We ran WC on the (110) surface of Zn₂IrMg₂ (C2/c) (8.5 Å thick film) and found that its density of states within about 0.2 eV of the Fermi energy is 0.387 states/eV per atom.
We ran OFR2 on B2 CoGa (Pm-3m) (+1.5% biaxial strain in the (111) plane, other dimensions held) and found that its density of states within about 0.2 eV of the Fermi energy is 0.708 states/eV per atom, its mean magnitude of the group velocity on the Fermi surface is 2.517 10⁵ m/s, its strain energy is 5.777 meV atom⁻¹ and its mean in-plane stress (negative in compression) is 6.777 GPa.